crystal & symmetry & system & method & remark & result \\
\hline
cubic Rh5MnS8 & F-43m & - & r²SCAN & - & magnetic moment 0.14 μB per atom \\
D019 ZrNi3 & P63/mmc & - & r²SCAN & - & reflectance at 450 nm 62 %; reflectance at 550 nm 60 %; reflectance at 633 nm 61 %; reflectance at 650 nm 61 % \\
hexagonal Sc3AsTe3 & P63/m & (30-31) surface plane, terminated by half a plane of Te over half a plane of Te and ScAs & r2SCAN+rVV10 & - & outward displacement of the outermost Te atoms relative to the slab centre 0.02 Å \\
Hf2BBi & P63/mmc & - & r²SCAN & metallic, and in good metals electrons carry most of the heat & ratio of bulk modulus to shear modulus 1.93; compressional wave velocity 4.00 km s⁻¹; vt 2.21 km s⁻¹; Debye velocity 2.47 km s⁻¹; θD 274 K; glass limit of κ_lat 0.65 W/(m·K) \\
orthorhombic GaBiY2O7 & Imma & - & r²SCAN & - & average volume per atom 12.6 Å³ per atom \\
orthorhombic PtTi3N & Pmmm & - & MS-PBEl & doubtful: it includes the strain energy of another functional's geometry & enthalpy of formation -1.10 eV atom⁻¹ \\
BaBiGaO4 & P21/m & - & r²SCAN & - & average volume per atom 18.1 Å³ per atom \\
monoclinic AuBiCaSe3 & P21/m & - & r2SCAN+rVV10 & - & N(EF) including spin-orbit coupling 0.06 per eV per atom \\
tetragonal NiNb2 & I4/mcm & - & r²SCAN & - & unit-cell edge length a 6.200 Å; lattice parameter c 4.856 Å; density 8.700 g/cc; average distance from each atom to its closest neighbor 2.564 Å \\
Bi(N3)3 & P-1 & - & HSE06 & - & calculated band gap 2.99 eV \\
rhombohedral Al3CoO6 & R3 & - & G0W0@r2SCAN, before the exciton & - & calculated G0W0 band gap without excitonic effects 4.08 eV \\
orthorhombic PuHgCs2Br6 & Pmmn & - & r2SCAN+U & - & centroid of the occupied Pu 5f PDOS (E_VBM = 0) -2.23 eV; number of 4p electrons per bromine atom in filled states 5.4; centroid of the occupied Br 4p PDOS (E_VBM = 0) -1.92 eV \\
tetragonal RaNa2P2 & I4/mmm & - & r2SCAN+rVV10 & - & Vzz(P) 12.1 ×10²¹ V/m²; P quadrupolar asymmetry parameter ηQ 0.00 \\
tetragonal SnHgLi2Te4 & I-42m & temperature: 300 & Boltzmann equation in PET-MAD, on a structure that the potential relaxed and DFT didn't & - & proportion of lattice thermal conductivity due to interband phonon tunnelling at 300 K (Boltzmann transport, machine-learned interatomic potential) 2.52 %; fractional four-phonon scattering rate Γ4/Γ_tot of heat-carrying phonons at 300 K from the Boltzmann transport equation (BTE) using an ML interatomic potential 25.5 %; phonon mean-free-path at a normalised accumulated thermal conductivity of 0.5 at 300 K (Peierls–Boltzmann equation, ML interatomic potential) 78.3 nm; MLIP lattice thermal conductivity in the a direction at 300 K from the phonon BTE 2.22 W/(m·K); BTE-calculated LTC along the b axis at 300 K using a machine-learning force field (MLFF) 2.22 W/(m·K); lattice thermal conductivity κL in the c direction at 300 K from the phonon BTE with a machine learning interatomic potential 1.41 W/(m·K) \\
rhombohedral YNa2KCl6 & R3 & +3% biaxial strain parallel to (0001), zero out-of-plane strain & PBEsol & - & elastic strain energy 4.469 meV per atom; mean in-plane stress σ∥ (positive = tensile) 1.212 GPa \\
tetragonal TlCl2 & I41/a & - & r2SCAN+rVV10 & - & average volume per atom 30.5 Å³ per atom \\
tetragonal Ni9FeTi2 & P4/mmm & - & HSE06 & - & density of states within about 0.4 eV of the Fermi energy 0.236 states/eV per atom; electron spin polarization in an energy window around EF -9.37 %; largest local spin magnetic moment μ_spin 3.580 Bohr magnetons \\
orthorhombic TiLa2BaN4 & Cmcm & conduction-band electrons & r2SCAN + spin-orbit coupling & - & thermoelectric power at 300 K and a carrier density of 1e+18 cm⁻³ -465 μV/K; thermoelectric power at 300 K and a carrier density of 1e+19 cm⁻³ -277 μV/K; thermoelectric power at 300 K and a carrier density of 1e+20 cm⁻³ -134 μV/K; thermoelectric power at 300 K and a carrier density of 1e+21 cm⁻³ -37 μV/K \\
tetragonal Zr3SiO8 & I-42m & (112) surface plane, terminated by 3 O over O and Zr3Si, from the bulk band edges & HSE06 & - & E_vac − E_VBM 9.21 eV \\
R3m NiS(02-21) on Cmcm CaAg(001) & - & - & r2SCAN+rVV10 & - & ideal work of separation 2.27 J/m2; smallest cross-interface atomic separation 2.50 Å; Φ(film) − Φ(substrate) 2.22 eV \\
cubic La2SrSe4 & Fd-3m & temperature: 300 K & r2SCAN+rVV10 & - & percentage ratio of third-order to harmonic forces under classical thermal sampling 21; 4ph percentage of the scattering rate of heat-carrying modes 10; percent of lattice heat conduction due to interband phonon tunneling 10 \\
cubic barium hexafluorozirconate & Fm-3m & - & LDA & - & incompressibility 52 GPa \\
orthorhombic GaTeCl & Pnnm & point defect V(Ga) & r2SCAN+rVV10 with HSE06 band edges & further charges may be stable & emission linewidth at 300 K for electron capture by the 0 charge state 0.30 eV \\
monoclinic Dy2GeO5 & C2/c & - & r2SCAN shifted to the HSE06 gap & - & RI (long-wavelength limit) 1.83; ε_inf 3.33; optical constant n at 589 nm 1.85; optical anisotropy Δn in the long-wavelength limit 0.027; Δn(589 nm) 0.028; V-number 51 \\
monoclinic C8H12BGaIN4S2 & C2/m & - & r2SCAN+rVV10 & - & enthalpy of formation -0.16 eV atom⁻¹ \\
Ru(0001) with a NiSi2(111) overlayer & - & - & r2SCAN+rVV10 & - & ideal work of separation 4.11 J/m2; smallest cross-interface atomic separation 2.26 Å; Φ(film) − Φ(substrate) -0.679 eV \\
monoclinic TcTiLi4O6 & C2 & - & r²SCAN & - & average volume per atom 9.0 Å³ per atom \\
monoclinic LiNa3B2F10 & C2/m & - & PBEsol & - & incompressibility 28 GPa \\
trigonal Pd2NiSc3 & P-3m1 & - & r²SCAN & - & reflection dip wavelength λ_dip 440 nm; reflectivity at the dip 28 % \\
Hf3Ca on an a-Al2O3 substrate & - & - & r²SCAN & a learned potential made the glass; this method failed a lab check: effective work function on HfO₂ & effective workfunction Φ_eff 3.306 eV \\
Y5P4S & I4/m & - & r²SCAN & - & average volume per atom 22.6 Å³ per atom \\
Al5P2As2Bi & R3m & -1.5% biaxial strain in the (0001) plane & r²SCAN & - & calculated band gap 0.00 eV \\